Computed values

When MoSi4C5 (space group P3m1, No. 156) is calculated with PET-OMAD-S (machine-learned potential), the cell volume V (10 atoms) is 107.9 Å³.